Calculated properties

When Al5P4As (I-4m2) is calculated with PET-OMAD-S+D3(BJ) (machine-learned potential), the unit cell volume (20 atoms) is 407.9 Å³.
When Y2RuSi (Amm2) is calculated with r2SCAN+rVV10, the unit cell volume is 173.8 Å³ and the number of formula units Z is 2.
We ran DFT (PBEsol) on Nb8Al (C2/m) (remark: doubtful: it relaxed to a cell whose proportions differ from the given one's by over 8%) and found that its unit cell volume (Z = 2) is 311.2 Å³.
When trigonal ordered NaAlS0.5Se1.5 (#156) is calculated with PET-OMAD-S+D3(BJ) (machine-learned potential), the unit cell volume is 187.2 Å³ and the number of atoms in the cell is 8.
When monoclinic V3Mn3Sn2 (#6) is calculated with MACE-MPA-0 (machine-learned potential), the unit cell volume (Z = 1) is 119.1 Å³.
We ran DFT (PBE) on ScAlN2 (P3m1) and found that its unit cell volume is 100.4 Å³ and its number of formula units Z is 2.
When trigonal Sn2S3Se (#156) is calculated with r2SCAN+D3(BJ), the unit cell volume is 285.6 Å³, the number of formula units Z is 2 and the volume per atom is 23.80 Å³.
When cubic Sc31CrAg32 (#229) is calculated with DFT (PBEsol), the unit cell volume is 2464 Å³ and the number of formula units Z is 2.
We ran r2SCAN+rVV10 on NdZrSb (I4/mmm) and found that its unit cell volume is 320.0 Å³ and its number of formula units Z is 4.
When AlPSnS (P3m1) is calculated with PET-OMat-S+D3(BJ) (machine-learned potential), the unit cell volume is 93.25 Å³, the number of formula units Z is 1 and the volume per atom is 23.31 Å³.
When tetragonal Hf4GaGe (#97) is calculated with r2SCAN meta-GGA, the unit cell volume (12 atoms) is 231.8 Å³.
We ran r2SCAN+SOC on orthorhombic NbHfTaC3 (#44) and found that its unit cell volume is 138.6 Å³ and its number of atoms in the cell is 12.
When rhombohedral TaCo3 (#166) is calculated with EAM (force field), the unit cell volume (hexagonal axes) is 441.3 Å³ and the number of atoms in the cell is 36.
We ran rVV10 on trigonal NiSe2 (#164) and found that its unit cell volume (Z = 1) is 56.97 Å³ and its volume per atom is 18.99 Å³.
When tetragonal SrMgPt2Sn (#119) is calculated with DFT (PBEsol), the unit cell volume is 218.3 Å³ and the number of formula units Z is 2.
We ran r2SCAN meta-GGA on monoclinic MgHg3O2S2 (#5) and found that its unit cell volume is 321.9 Å³ and its number of formula units Z is 2.
We ran r2SCAN meta-GGA on cubic MnCr4S8 (#216) and found that its unit cell volume (52 atoms) is 966.2 Å³ and its volume per atom is 18.58 Å³.
We ran PET-OMat-S (machine-learned potential) on tetragonal Rb2PbSnBr6 (#123) and found that its unit cell volume (Z = 1) is 417.5 Å³ and its volume per atom is 41.75 Å³.
When 2H-MoTe2 is calculated with r2SCANh, the unit cell volume (Z = 2) is 160.4 Å³ and the volume per atom is 26.73 Å³.
When monoclinic Sr2SI2 (#12) is calculated with r2SCAN+D3(BJ), the unit cell volume (10 atoms) is 370.8 Å³.
When cubic ordered Mg0.875Zn0.125 (#225) is calculated with DFT-LDA, the unit cell volume (32 atoms) is 655.2 Å³.
We ran PET-OMat-S (machine-learned potential) on LiSrAs (P63/mmc) and found that its unit cell volume (Z = 2) is 144.2 Å³ and its volume per atom is 24.04 Å³.
When LiGaGe2Te6 (Cc) is calculated with HSEsol, the unit cell volume (40 atoms) is 1305 Å³ and the volume per atom is 32.63 Å³.
We ran PBE+D3 on trigonal PbZnTe2 (#156) and found that its unit cell volume (4 atoms) is 146.7 Å³.
When orthorhombic SrBaZr2O6 (#25) is calculated with MACE-MPA-0+D3(BJ) (machine-learned potential), the unit cell volume is 148.8 Å³ and the number of formula units Z is 1.
We ran rev-vdW-DF2 on InGa5TeSe3S2 (Cm) and found that its unit cell volume is 621.7 Å³ and its number of atoms in the cell is 24.
We ran PET-OMat-S (machine-learned potential) on rhombohedral Ba2PdCuAl6 (#166) and found that its unit cell volume (hexagonal axes, Z = 3) is 689.6 Å³ and its volume per atom is 22.99 Å³.
When trigonal B2AlN3 (#156) is calculated with PET-OMAD-S (machine-learned potential), the unit cell volume is 88.52 Å³ and the number of formula units Z is 2.
We ran DFT (PBEsol) on AgLiCuS2 (I-4m2) and found that its unit cell volume is 155.7 Å³ and its number of atoms in the cell is 10.
When 1T-SnSe2 is calculated with PBE+D3, the unit cell volume (3 atoms) is 79.70 Å³.
When monoclinic InZn2 (#12) is calculated with DFT-LDA, the unit cell volume is 104.0 Å³ and the number of formula units Z is 2.